Formula; Space group; Functional; Volume [Å³/atom]
Zr7P4; C2/m; DFT (r2SCAN); 18.7
TlAu3O6; C2/m; HSE06+D3; 14.2
Ca2Ag2Ge; C2/m; DFT (r2SCAN); 24.1
Ho2SrTe3; P-3m1; DFT (r2SCAN); 31.1
Ag3La12KGe4S28; P3; r2SCANh; 23.4
Ba2NiPoO6; C2/m; r2SCAN+U; 14.8
AlSiS; R-3m; r2SCAN+D4; 21.4
NF3; R3m; r2SCAN+rVV10; 14.2